Computed values

Calculations on tetragonal Pd14AgSb in P4/mmm with r2SCAN yield an average interband ε₂ between 800 and 2500 nm of 57.